Ca3In2Pt2 in Pbcm; r2SCAN meta-GGA; Bader volume averaged over Ca sites 15.0 Å³; Bader volume averaged over Pt sites 32.9 Å³; Bader volume averaged over In sites 31.1 Å³
HfNBr/SnS bilayer; HSE06 with r2SCAN's spin-orbit shift; calculated Eg(SnS) 2.13 eV; calculated Eg(HfNBr) 2.97 eV
Sr3Ga3N5 in P-1, (10-1) surface, ending in Sr over Ga; r2SCAN meta-GGA; outward displacement of the outermost Sr atoms relative to the slab centre -0.14 Å
K3Mg2F7 in I4/mmm, (001) surface; r2SCAN meta-GGA; surface ionisation energy 6.8 eV
Ba2F8LaNa in I-4m2; r2SCAN meta-GGA; number of 2p electrons per fluorine atom in filled states 5.7; centroid of the occupied F 2p PDOS (E_VBM = 0) -0.80 eV
In4Sb3Se in I-42m, (101)-oriented surface, terminated by half a plane of Se over In; r2SCAN+rVV10; work function φ 4.3 eV
Ta2WIr in P4/mmm; r2SCAN meta-GGA; shortest Ta–Ir bond length 2.77 Å; shortest Ta–W bond length 2.77 Å
CsF4PdRb in Pmmm; r2SCAN meta-GGA; number of 2p electrons per fluorine atom in filled states 5.7; centroid of the occupied F 2p PDOS (E_VBM = 0) -3.68 eV
LaMnO6SrTa in Pc, (10-1)-oriented surface, terminated by O over O; r2SCAN+U; mean surface excess energy per unit area 1.23 J m⁻²; azimuthally averaged mean surface stress (tensile > 0) 1.1 N/m
Ga2NiPtSr in P4/nmm; r2SCAN meta-GGA; intraband plasma frequency 4.73 eV; rms Fermi velocity ⟨v_F²⟩^(1/2) 5.68 ×10⁵ m/s; ρ0λ product 12.9 ×10⁻¹⁶ Ω m²; ωp,min 3.28 eV; largest principal plasma frequency 5.30 eV; electrical resistivity times electron mean free path (ρ·λ) for transport along the best axis 10.0 ×10⁻¹⁶ Ω m²
Sc2AuGa3 in P3m1; DFT (PBEsol); N(E) within ~0.2 eV of EF 0.284 states/eV per atom; arithmetic mean of the Voigt and Reuss shear moduli 57.19 GPa; Hill-averaged Young's modulus 143.5 GPa; elastic stiffness coefficient c11 189.3 GPa; elastic stiffness coefficient c12 91.97 GPa; elastic stiffness coefficient c13 51.56 GPa
Nb2O6Pd in C2/m; DFT (PBEsol); minimum optical phonon frequency ω_min at the Γ point (imaginary modes negative) -235.5 1/cm
Hf3O8W in P-6m2; DFT-LDA (remark: doubtful: it includes the strain energy of another functional's geometry); ΔHf -2.9 eV atom⁻¹
CsRb3I4 in Cmmm; r2SCAN+rVV10 shifted to the HSE06 gap; real part of the refractive index for E ∥ a at 589 nm 1.74; refractive index along the b axis at 589 nm 1.73; refractive index nc at 589 nm 1.73
C4H3Cl4O4Rb in P-1; r2SCAN+rVV10; average Rb Bader charge 0.90 e; average H Bader charge 0.32 e; average C Bader charge 1.01 e; average O Bader charge -1.26 e; average Cl Bader charge -0.22 e
cubic zinc(II) selenide; MS2; ΔHf -0.7 eV atom⁻¹ [experiment: formation enthalpy = -163 kJ/mol]
Mg4RbSb3 in P4/mmm, at a pressure of 2 GPa; DFT (PBEsol) (remark: without LO-TO splitting); highest phonon wavenumber at q = 0 (without LO–TO splitting) 284 1/cm
C30H30Er2N2O16 in P-1; r2SCAN+rVV10; C45 -7.2 GPa; C46 7.2 GPa; C56 0.7 GPa
Na2PdTe2 in Cmc2_1; r2SCAN+rVV10; shortest Pd–Te bond length 2.65 Å; shortest Na–Te bond length 3.11 Å
C2Cl4O2 in P2_1/c; r2SCAN+rVV10; me* (7° from a*) 5.3 m₀; conduction-band effective mass along b 7.0 m₀; electron effective mass in a direction tilted 7 degrees from the c axis 12 m₀
AgBiPdS3 in P2_12_12_1; r2SCAN meta-GGA; first-order pressure coefficient of the electronic gap 51.4 meV/GPa; calculated V(dE_g/dV) -1.54 eV; calculated direct-gap volume deformation potential aV -1.61 eV; bulk modulus of elasticity 29.9 GPa
Pb(OH)I in Pnma; r2SCAN shifted to the HSE06 gap + spin-orbit coupling; E_onset (direct absorption, α = 1/μm) 3.21 eV; calculated blueshift of the absorption onset from the bandgap 0.13 eV; E_onset (direct absorption, α = 10/μm) 3.35 eV; 589 nm absorption coefficient due to k-conserving transitions 0.00 per μm; theoretical maximum power conversion efficiency of a 0.5 μm thick solar cell from direct absorption 2.6 %
BeHV in Cmcm; r2SCAN meta-GGA; unscreened Drude plasma energy 2.46 eV; smallest principal Drude plasma energy ħω_p 2.08 eV; position of the lowest plasmon resonance 21.56 eV; localized surface plasmon resonance quality factor −ε1/ε2 at 633 nm 0.13; solar absorptance of an opaque sample 42 %; T_lum (film thickness 10 nm) 23 %
silver diphosphide in P2_1/c, (100) biaxial strain, ε = -1%; GW (G0W0 from r2SCAN); calculated direct gap Eg,dir 1.107 eV
GeMgSe4Zn in I-4; WC; ΔHf -0.6 eV atom⁻¹
Cr2O5V in P-1; r2SCAN+U; total magnetic moment per atom 0.0 μB per atom
Rb2AgRhH6 in P-3m1, -4.5% biaxial strain in the (0001) plane, other dimensions held; r2SCAN+D3(BJ)-ATM; minimum optical phonon frequency ω_min at the Γ point (imaginary modes negative) 40.17 1/cm; mean high-frequency relative permittivity 3.659; n_avg (long-wavelength limit, mean over directions) 1.913; signed birefringence (nε − nω) 0.392
Hf2RuSi2 in P4/mbm; r2SCAN meta-GGA; K0 190 GPa
CdSr4Zn in P4/nmm; r2SCAN meta-GGA; N(E) within ~0.4 eV of EF 0.810 states/eV per atom
CaCe2I6 in C2/m; r2SCAN+rVV10; effective mass of electrons 35.00 m₀
Au8Rh in I4/mmm; r2SCAN meta-GGA; number of 4d electrons per rhodium atom in filled states 8.6; centre of gravity of the occupied Rh 4d states with respect to the Fermi energy -1.31 eV; number of 5d electrons per gold atom in filled states 9.7; centre of gravity of the occupied Au 5d states with respect to the Fermi energy -4.16 eV
C54 TiSi2 in Fddd, +2% biaxial strain in the (010) plane, other dimensions held; TASK; N(E) within ~0.2 eV of EF 0.335 states/eV per atom